{"formula": "Ni5Ba6S15", "sg": "No. 155", "xc": "PBEsol+DMFT", "γ_el [mJ/(mol K²)]": 47.79}
{"formula": "PdTa", "sg": "No. 129", "xc": "PBEsol+DMFT", "γ_el [mJ/(mol K²)]": 2.248}
{"formula": "Cr4N", "sg": "Cmmm", "case": "at 2.5 GPa", "xc": "PBEsol+DMFT", "γ_el [mJ/(mol K²)]": 20.225}
{"formula": "W3TiTa2", "sg": "No. 65", "xc": "PBEsol+DMFT", "γ_el [mJ/(mol K²)]": 16.596}
{"formula": "Cu6Pt5Co", "sg": "No. 189", "xc": "PBEsol+DMFT", "γ_el [mJ/(mol K²)]": 45.23}
{"formula": "TiV3C2As2", "sg": "Cm", "xc": "PBEsol+DMFT", "γ_el [mJ/(mol K²)]": 8.064}
{"formula": "MoRuGe", "sg": "P-6m2", "case": "(11-20) surface, 8.4 Å film", "xc": "PBEsol+DMFT", "γ_el [mJ/(mol K²)]": 9.069}
{"formula": "MoGe2C3", "sg": "P3m1", "xc": "PBEsol+DMFT", "γ_el [mJ/(mol K²)]": 3.174}
{"formula": "AgTi2H2", "sg": "No. 139", "xc": "PBEsol+DMFT", "γ_el [mJ/(mol K²)]": 10.270}
{"formula": "Cu2NiRh(100) surface", "sg": "No. 119", "case": "t_film = 3.6 Å", "xc": "PBEsol+DMFT", "γ_el [mJ/(mol K²)]": 42.96}
{"formula": "Ni3S", "sg": "Cmcm", "case": "+1.5% biaxial strain in the (001) plane", "xc": "PBEsol+DMFT", "γ_el [mJ/(mol K²)]": 14.632}
{"formula": "CaCo2GeP", "sg": "I4mm", "case": "on the lattice of SrCo2GeP", "xc": "PBEsol+DMFT", "γ_el [mJ/(mol K²)]": 7.605}